[GGA-PBEsol] TaInTlKSe4 (I222): volume of the unit cell (Z = 2) = 476.4 Å³, volume per atom = 29.77 Å³
[MACE-MPA-0 (machine-learned potential)] Sn2Ge7C3 (P3m1): conventional cell volume = 231.3 Å³, number of formula units Z = 1
[PBE+D3(BJ)] GaSbSeTe2 (R3m): volume of the conventional unit cell (hexagonal axes) = 406.1 Å³, number of formula units Z = 3
[r²SCAN+rVV10] Ag2LiSbS3 (Cc): unit cell volume = 597.5 Å³, number of atoms in the cell = 28
[GGA-PBE] Al12Sb3PAs8 (Cm): unit-cell volume = 1192 Å³, number of formula units Z = 2
[r²SCAN] Pd5Ti2 (C2/c): volume of the conventional unit cell = 423.6 Å³, number of formula units Z = 4
[PET-OMat-S (machine-learned potential)] InZnCoHf (Imm2): unit cell volume = 130.4 Å³, number of formula units Z = 2, volume per atom = 16.30 Å³
[LDA] SnSe2 (Fd-3m): unit cell volume (48 atoms) = 1224 Å³
[r²SCAN] Sc2AsSe (R-3m): cell volume V (hexagonal axes, 12 atoms) = 246.1 Å³
[N12] ZnMgSi2Sb2P2 (C2): unit cell volume = 370.4 Å³, number of formula units Z = 2, volume per atom = 23.15 Å³
[PET-OMAD-S (machine-learned potential)] delafossite InCuO2 (R-3m): unit-cell volume (hexagonal axes) = 163.8 Å³, number of formula units Z = 3, volume per atom = 13.65 Å³
[GGA-PBEsol] Mg2ZrTiO6 (Fm-3m): cell volume = 488.1 Å³, number of formula units Z = 4
[r²SCAN] Na2AlGaTe4 (I-42m): volume of the unit cell = 468.5 Å³, number of formula units Z = 2, volume per atom = 29.28 Å³
[GGA-PBE] Magnéli phase V5O9: volume of the conventional unit cell = 284.8 Å³, number of formula units Z = 2, volume per atom = 10.17 Å³
[HSE12s] ZnPt4Mg3 (I4/mmm): conventional cell volume (16 atoms) = 241.3 Å³
[r²SCAN+U+rVV10] Mn5K2Cl12 (C2/m): unit cell volume (38 atoms) = 1028 Å³